Simulation summary

Zr6SnBi2 (space group P-62m), (0001) surface, ending in Zr3Sn over Zr3Bi2 by r²SCAN → work function 3.3 eV
VHfCr2N4 (space group #160), (11-20) face, 7.6 Å film by PET-OMat-S (machine-learned potential) → surface energy 1.9 J/m²
AlNi2Ti2 (space group #136) by r²SCAN → nearest neighbours (Ti–Ni) 2.44 Å, nearest neighbours (Ni–Al) 2.64 Å
ordered Cd0.875Zn0.125Te (space group #216), Te antisite on the Cd site (Te_Cd), site 4a at 0 0 0, in the growth that favours it most by r2SCAN+rVV10 with HSE06 band edges (remark: further charges may be stable) → formation energy with Fermi level at valence band top (charge +2) 0.78 eV, formation energy with Fermi level at valence band top (charge +1) 0.94 eV, formation energy with Fermi level at valence band top (charge 0) 1.51 eV
La3CSe2 (space group #70) by r2SCAN+rVV10 → electrons per atom (filled shells, La 5d) 1.9, electrons per atom (filled shells, La 4f) 0.2, band centre from the Fermi level (filled shells, La 4f) -2.28 eV, electrons per atom (filled shells, C 2p) 3.2, band centre from the Fermi level (filled shells, C 2p) -1.51 eV, electrons per atom (filled shells, Se 4p) 4.5
Cu2Mg2Ca3As4 (space group #164), (0001) face, terminated by Mg over As, from the bulk band edges by HSE06 → surface ionization energy 2.7 eV
Ru5Sc6Si (space group #65) by r²SCAN → resistivity rise at 300 K 0.37 % per K, resistivity at 77 K 1.8 μΩ cm, resistivity of 8nm wire along best of three axes at 300 K 16 μΩ cm, current weighted mean free path at 300 K 13 nm, Drude lifetime at 300 K 19 fs, electronic thermal conductivity by Wiedemann Franz at 300 K 58 W/(m K)
BCl3 (space group #176), at 4 GPa by PBEsol+D3(BJ) → lowest optical phonon at the zone centre (negative if imaginary) 76.54 cm⁻¹
monoclinic HfO2 (space group #14), Zr substitutional on Hf next to a Sn substitutional on Hf (Zr_Hf–Sn_Hf) by HSE06 → metastable transition level above valence band (0/-1) 4.74 eV, metastable transition level below conduction band (0/-1) 0.94 eV, metastable transition level above valence band (-1/-2) 4.28 eV, metastable transition level below conduction band (-1/-2) 1.40 eV
C14H15ClN2O (space group #2) by r2SCAN+rVV10 → mean electron mass 14.00 electron masses
Ti5V2FeC8 (space group I4/mmm), double counting: fixed, bands: pbesol, kelvin: 600 by PBEsol+DMFT at 600 K with a fixed double counting, paramagnetic → paramagnet's gap by DMFT 0.0 eV, mass enhancement by DMFT 1.24, electronic heat capacity coefficient γ by DMFT, per formula unit 9.3 mJ/(mol K²), paramagnet's largest lasting local moment along one axis by DMFT 0.38 μB, largest instantaneous local moment along one axis by DMFT 1.74 μB
Td-WTe2/ML GeSe contact by r2SCAN+rVV10 → unrelaxed work of separation 0.324 J/m², spacing 3.309 Å, work function of the contact 4.635 eV, change of vacuum level on adding the sheet 0.092 eV
Sn-In-O glass (cation ratio Sn:In = 72:28) by r2SCAN+rVV10 (remark: a learned potential made the glass) → harmonic heat capacity (500 K) 0.433 J/(g K), harmonic heat capacity (600 K) 0.447 J/(g K)
Ag2SrSi2 (space group #139) by r²SCAN → interband ε2 (3 eV) 11, interband ε2 (5 eV) 6.9
Ga2InAgBa (space group #44) by PBEsol → resistivity at 300 K 20 μΩ cm
BaCuCO3F2 (space group #57) by r2SCAN shifted to the HSE06 gap → refractive index at 589 nm (along a) 1.68, refractive index at 589 nm (along b) 1.76, refractive index at 589 nm (along c) 1.60